- CdTe (001) contacted by NiGa: r²SCAN with HSE06 band edges (remark: this method failed a lab check: a barrier's change between two contacts on one III–V crystal; this method failed a lab check: a barrier's change between two nitrides or other such compounds on Si or Ge) n-type SBH 0.93 eV, p-type SBH 0.32 eV
- Ni3Sn4 (001) (C2/m) contact on InAs (100) (F-43m): r²SCAN+rVV10 with HSE06 band edges (remark: this method failed a lab check: a barrier's change between two metals on one substrate) n-type SBH -0.177 eV, p-type SBH 0.468 eV
- Ni3N (0001) (P6322) contact on Sr2TiO4 (001) (I4/mmm): r²SCAN+rVV10 with HSE06 band edges (remark: this method failed a lab check: a barrier's change between two metals on one substrate) n-type SBH 0.405 eV, p-type SBH 3.13 eV
- ScNi on ZnSe(001): r²SCAN with HSE06 band edges (remark: this method failed its lab check) n-type SBH 0.56 eV, p-type SBH 1.73 eV
- Si (110) contacted by V3Ge: r²SCAN with HSE06 band edges n-type SBH 0.32 eV, p-type SBH 0.79 eV
- a-AlHoO3/GaN gate stack: r²SCAN with hybrid band edges (remark: a learned potential made the glass; this method failed a lab check: barrier for electrons; 4f levels left out) conduction band offset of AlHoO3 with respect to GaN 1.85 eV
- amorphous In0.8Hf0.2O1.6 on 4H-SiC: r²SCAN with hybrid band edges (remark: a learned potential made the glass; this method failed a lab check: barrier for electrons) conduction band offset of In0.8Hf0.2O1.6 with respect to 4H-SiC -2.116 eV
- TiN (001)/baddeleyite-structured ZrO2 (−111) stack: r²SCAN+rVV10 with HSE06 band edges n-type SBH 1.00 eV [experimental value: TiN on ZrO2: Schottky barrier for electrons 2 eV (film, in ZrO2/SrO/ZrO2 capacitor stack, approximate, internal photoemission)]
- AlGaN2 (0001) contacted by Pt3Sn: r²SCAN with HSE06 band edges (remark: this method failed its lab check) n-type SBH 2.13 eV, p-type SBH 2.06 eV
- Ni3Al on ZnO(0001): r²SCAN with HSE06 band edges (remark: this method failed its lab check) n-type SBH -0.82 eV, p-type SBH 3.32 eV
- Pm-3m HoRh(110) on R-3m KErS2(10-14): r²SCAN+rVV10 with HSE06 band edges (remark: this method failed a lab check: a barrier's change between two metals on one substrate; 4f levels left out) n-type SBH 0.22 eV, p-type SBH 2.98 eV
- Ni2Si (100) (Pnma) contact on Y2SiO5 (20-1) (C2/c): r²SCAN+rVV10 with HSE06 band edges (remark: this method failed a lab check: a barrier's change between two metals on one substrate) n-type SBH 2.54 eV, p-type SBH 4.02 eV